Simulation summary

Crystal & Space group & Method & Calculated minimum vertical band gap in the presence of SOC [eV] \\
\hline
Tl2TeSe2 & C2/c & r²SCAN+rVV10 & 0.71 \\